Calculated properties

We ran DFT-r2SCAN on TaNi6Zn (space group No. 123) and found that its formation energy is -0.27 eV/atom. When Rb(NH3)2F (space group No. 15) is calculated with DFT-r2SCAN, the formation energy is -0.83 eV/atom. We ran DFT-r2SCAN on VMo2Al (space group No. 40) and found that its formation energy is -0.27 eV/atom. We ran DFT-r2SCAN on Sc5ZrPd4 (space group P4/mmm) and found that its formation energy is -0.72 eV/atom.